Calculated properties

At the r2SCAN+rVV10 level, a rhombohedral Al2O3(01-12)/trigonal GeO2(10-11) stack shows a d_min (film–substrate) of 1.77 Å. According to DFT (r2SCAN), TiSn7O16 in Immm (at 600 K) has a 50% quantile of the κL-weighted phonon frequency distribution of 85 cm⁻¹ and a 90% quantile of the κL-weighted phonon frequency distribution of 197 cm⁻¹. According to r2SCAN+U, LiMn2O2(PO4)2 in P1 has an effective DOS Nv (T = 300 K) of 4.7e+20 cm^-3, a spacing between the uppermost valence band and the next one of like spin of 0.12 eV and an E_VBM − E_VBM(opposite spin) of 0.19 eV. At the r2SCAN+rVV10 level, C5H4CuO4 in P41212 shows a magnetic moment per atom of 0.0 Bohr magnetons per atom.